[r²SCAN+rVV10] yttrium gallium sulfide (Y6GaS5) in No. 12: magnetic moment = 0.00 μB/atom
[r2SCAN] palladium chromium titanium oxide (PdCrTiO6) in No. 102: magnetic moment = 0.00 μB/atom
[LDA] Co-Pt-Ni compound Co3Pt2Ni in No. 156: magnetic moment = 1.07 μB/atom
[r2SCAN] terbium manganese silicide (TbMn2Si2) in No. 139 (remark: 4f moments left out): magnetic moment = 0.00 μB/atom [expt.: saturation moment per atom = 1.12 μB (ThCr2Si2 type, powder, 4.2 K, at 20 kOe, Faraday method)]
[r²SCAN+U] strontium iron oxide (Sr4Fe4O11) in No. 58: magnetic moment = 0.00 μB/atom
[r²SCAN+rVV10] ordered Hf0.5Ti0.5C in No. 166: magnetic moment = 0.00 μB/atom
[r²SCAN+U] Mn(HSO4)2 in P21/c: magnetic moment = 0.00 μB/atom
[r2SCAN] nickel aluminum fluoride (NiAlF6) in No. 12, using the PtAlF6 cell parameters: magnetic moment = 0.12 μB/atom
[r²SCAN+U] Li4Fe2SiO7 in No. 2: magnetic moment = 0.00 μB/atom
[r2SCAN] scandium bismuth nitride (Sc4Bi2N) in No. 139: magnetic moment = 0.25 μB/atom
[r²SCAN+U] Sr2VF6 in P21/c: magnetic moment = 0.33 μB/atom
[r²SCAN+U+rVV10] LiTl3Mn2Cl8 in P-3m1: magnetic moment = 0.00 μB/atom